GW (G0W0 from r2SCAN) predicts that O6Si2Zr (C2/c, No. 15) has a computed band gap of 8.28 eV.
HSE06 predicts that Bi2Ca2OSr2 (I4/mmm, No. 139) has a computed band gap of 1.32 eV.
HSE06+D3(BJ) gives C2H6Hg2O6S2 (C2/c, No. 15) (at 4.5 GPa) a computed band gap of 4.27 eV.
HSE06+D3(BJ) gives C4H4GaI3N2 (P-1, No. 2) (-3.6% biaxial strain parallel to (010), zero out-of-plane strain) a computed band gap of 3.22 eV.
HSE06 gives AlO5SrTc (C2/c, No. 15) a computed band gap of 1.27 eV.
r2SCAN+rVV10 gives C4H12O14P2Zn (P-1, No. 2) a computed band gap of 4.85 eV.
r2SCAN predicts that O6Sn2Zr (P42/mnm, No. 136) has a computed band gap of 3.21 eV.
r2SCAN predicts that Cd2MgSTe2 (P3m1) has a computed band gap of 0.93 eV.
HSE06 predicts that CsK2O2Rh (I4/mmm, No. 139) (+3% isotropic strain within the (001) plane) has a computed band gap of 2.69 eV.
PBEsol predicts that NTi2Zn (Cmcm, No. 63) has a computed band gap of 0.00 eV.
HSE06 gives Zr5Bi3 (P63/mcm) a computed band gap of 0.00 eV.
HSE06 predicts that C5A3 (pentacalcium trialuminate) has a computed band gap of 5.99 eV.